Calculated properties

According to r²SCAN+rVV10, CaBrCl (Pca21, #29) has a unit cell volume of 328.4 Å³, a number of atoms in the cell of 12 and a volume per atom of 27.37 Å³.

According to r2SCAN, AuNi (Pm-3m, #221) has a unit cell volume (Z = 1) of 27.84 Å³.

At the r²SCAN+rVV10 level, Y2CaS4 (Pnma, #62) shows a unit cell volume (Z = 4) of 657.2 Å³.

At the r2SCAN level, ZrSi2O6 (C2/c, #15) shows a unit cell volume (Z = 4) of 462.2 Å³.

According to PBEsol, CaHf4Mo4Sn3B12 (P-3m1) has a unit cell volume of 607.7 Å³ and a number of formula units Z of 2.

At the PBE+U level, Zn2MnNaF7 (Imma, #74) shows a unit cell volume (44 atoms) of 560.6 Å³ and a volume per atom of 12.74 Å³.

At the r²SCAN+U level, LiCrGeO4 (Imma) shows a unit cell volume (Z = 4) of 277.5 Å³.

According to PET-OMat-S+D3(BJ) (machine-learned potential), β-GaS has a unit cell volume of 171.7 Å³, a number of formula units Z of 4 and a volume per atom of 21.46 Å³.

At the r2SCAN level, half-Heusler CdLiSb shows a unit cell volume of 298.9 Å³ and a number of atoms in the cell of 12.

According to BLYP, ZnGaInO4 (R3m, #160) has a unit cell volume (hexagonal axes, Z = 3) of 265.4 Å³ and a volume per atom of 12.64 Å³.

At the r²SCAN+rVV10 level, Cr3V (Cmcm, #63) shows a unit cell volume of 186.1 Å³ and a number of formula units Z of 4.

At the r²SCAN+rVV10 level, YCo (R-3m) shows a unit cell volume (hexagonal axes, Z = 6) of 270.7 Å³.